compound	symmetry	theory	remark	total magnetization [μB per formula unit]
platinum silicide Pt3Si	Pnma	r²SCAN	-	0.00
TaVRuGa	F-43m	r²SCAN	-	2.95
W-Mo-Cd compound W8MoCd	C2/m	r²SCAN	-	0.00
K16Na16O48Te15Ti	P3	r²SCAN	-	0.00
gold cobalt phosphide AuCoP	F-43m	HSE	another spin order may be lower	1.86
Nb-Tc compound NbTc	P4/nmm	r²SCAN	-	0.00
Ru-Rh-Co compound RuRhCo3	Cm	r2SCAN+rVV10	another spin order may be lower	7.90
La7O7Se5V	Cmcm	r²SCAN	-	2.0
potassium barium niobium oxide K2Ba5Nb8O26	C2/m	r²SCAN	-	0.00
Ag3C6FeN6	P-31m	WC	other calculations of this phase find no net moment	0.99
sodium hafnium nitride NaHf5N6	C2/m	r²SCAN	-	0.00
Zr-Co-Be compound ZrCo2Be2	C2/m	r²SCAN	-	0.00
YRhGe	Pnma	r²SCAN	-	0.00
Li6AgPb8Cl24	C2	HSEsol	-	0.00
Pd-Fe compound PdFe	R-3m	LDA	-	3.13
Fe5Al4Si	P4/mmm	GGA-PBEsol	-	2.42